DFT (PBEsol) predicts that a neutral gold-on-arsenic antisite defect in AuAsO3 in No. 12 (30-atom host supercell) has a computed occupied-unoccupied gap of 0.129 eV. hybrid DFT (HSE06) gives ordered Ta0.375Nb0.625P in No. 1 a computed occupied-unoccupied gap of 0.037 eV. HISS gives Sb3Te2S in No. 164 (remark: doubtful: the k-points may have missed a band edge, or a crossing of bands) a computed occupied-unoccupied gap of 0.144 eV. DFT (LDA) predicts that Fe2Te3Se in Pm has a computed occupied-unoccupied gap of 0.000 eV. sX-LDA gives tellurium on the iodine site in a sheet of InPbClI2 (dopant: Te, 25%) a computed occupied-unoccupied gap of 0.000 eV.